Computed values

Within r2SCAN meta-GGA, Cd₃In in Pm3̄m, No. 221 is found to have a total spin moment of 0.00 μB/formula unit.
beryllium diphosphide (BeP₂) in P4₂/ncm, No. 138 was studied in HSE06 hybrid DFT, where its net magnetic moment equals 0.00 μB per formula unit.
NiSbTe in P213 was studied in r2SCAN meta-GGA, where its net magnetic moment equals 0.00 μB/formula unit.
Zr₇B₁₀S₂ in P6̄m2, No. 187 was studied in DFT (PBE), where its total spin moment per formula unit equals 0.00 μB.
HfZn5 in F-43m was studied in r2SCAN meta-GGA, where its net magnetic moment equals 0.00 μB/formula unit.
ZrVTe₄ in P2/m, No. 10 was studied in r²SCAN+rVV10, where its net moment equals 1.49 μB/formula unit.
Within r²SCAN0, NiSnBr6 in R3 (remark: another spin order may be lower) is found to have a magnetic moment per formula unit of 2.0 μB.
Within r2SCAN meta-GGA, Sc₅Mo₂ in I4/mmm, No. 139 (remark: the magnetic order is undecided) is found to have a magnetic moment per formula unit of 0.00 μB.
Within r2SCAN meta-GGA, ZrTa₂C₂ in R3̄m, No. 166 is found to have a net moment of 0.00 μB/formula unit.
CoNi₅ in P6̄2m, No. 189 was studied in DFT (PBEsol), where its total spin moment equals 5.00 μB/formula unit.
In₆Ga₂SeS₇ in R3m, No. 160 was studied in r²SCAN+rVV10, where its total spin moment equals 0.00 μB per formula unit.
Within r2SCAN meta-GGA, Hf₃Zr₃IrAl₂ in P6̄2m, No. 189 is found to have a net moment per formula unit of 0.00 μB.